DFT results

SevenNet-l3i5 (machine-learned potential) run on BeSiP₂ (space group R3m, #160) finished: cell volume V (hexagonal axes, 12 atoms) = 200.5 Å³
r2SCAN+D3(BJ) run on LuTiAl₆ (space group P-6m2, #187) finished: cell volume V = 132.2 Å³, number of formula units Z = 1, volume per atom = 16.52 Å³